First-principles data

Zr2AlNaN4 [Cmcm] / r2SCAN+rVV10 / magnetic moment: 0.00 μB/formula unit
PtCoFe2 [Amm2] / AM05 (remark: another spin order may be lower) / magnetic moment: 7.48 μB/formula unit
LiSrO6 [R-3] / GGA-PBE / magnetic moment: 3.00 μB/formula unit
NiHf3N [Cmcm] / r2SCAN+rVV10 / magnetic moment: 0.00 μB/formula unit
rock-salt CrN [Fm-3m] / GGA-PBE (remark: not the ground state) / magnetic moment: 2.38 μB/formula unit
InGaN2 [P-4m2] / HSEsol / magnetic moment: 0.00 μB/formula unit
MoMnN2 [P63/mmc] / r²SCAN (remark: other calculations of this phase find no net moment) / magnetic moment: 2.64 μB/formula unit
CuBr2Cl4 [P-1] / GGA-PBE / magnetic moment: 0.00 μB/formula unit
Ti5O9 [Cm] / r²SCAN (remark: the magnetic order is undecided) / magnetic moment: 2.00 μB/formula unit
CoS [P4/nmm] / rVV10 / magnetic moment: 0.45 μB/formula unit
Ni2Co2PdPt [Imm2] / r²SCAN (remark: another spin order may be lower) / magnetic moment: 5.93 μB/formula unit
InCaKI4 [Pnma] / r²SCAN / magnetic moment: 0.00 μB/formula unit
NaNb2Te4 [P3m1] / r2SCAN+rVV10 (remark: the magnetic order is undecided) / magnetic moment: 0.35 μB/formula unit
Re3Ge3As4 [Im-3m] / r²SCAN / magnetic moment: 0.00 μB/formula unit
Y5GeSi2 [I4/mcm] / r²SCAN / magnetic moment: 0.77 μB/formula unit
VHfO4 [P2/c] / r2SCAN+U / magnetic moment: 0.00 μB/formula unit
Ta5Ge3 [I4/mcm] / r²SCAN / magnetic moment: 0.00 μB/formula unit
CdHg2S3 [Cc] / r2SCAN+rVV10 / magnetic moment: 0.00 μB/formula unit
Al3Ru4 [R-3] / r²SCAN / magnetic moment: 0.00 μB/formula unit
LiZnIn [P-6m2] / r²SCAN / magnetic moment: 0.00 μB/formula unit
BeF2 [P21/c] / r2SCAN0 / magnetic moment: 0.00 μB/formula unit
Co3CrTi2Sb3 [Imm2] / GGA-PBEsol / magnetic moment: 2.00 μB/formula unit
TaCuSe2 [P63mc] / r²SCAN / magnetic moment: 0.00 μB/formula unit
Ga4As3SCl [Pmn21] / vdW-DF3-opt2 / magnetic moment: 0.00 μB/formula unit
As3O3Br3 [P-31m] / r2SCAN+D4 / magnetic moment: 0.00 μB/formula unit
OsNb [Pm-3m] / GGA-PBE / magnetic moment: 0.00 μB/formula unit
WNiO4 [P2/c] / HSE (remark: not the ground state) / magnetic moment: 2.00 μB/formula unit
Co2Sr3O5Br2 [Ccce] / r2SCAN+U+rVV10 / magnetic moment: 0.00 μB/formula unit
NiMnSr3O6 [C2/c] / PBE+U (remark: another spin order may be lower) / magnetic moment: 5.00 μB/formula unit
CdFe5O8 [F-43m] / GGA-PBE (remark: another spin order may be lower) / magnetic moment: 14.00 μB/formula unit
PHF2 [P-1] / r2SCAN+D4 / magnetic moment: 0.00 μB/formula unit
AuCeGe [P63mc] / HSE (remark: other calculations of this phase find no net moment) / magnetic moment: 1.02 μB/formula unit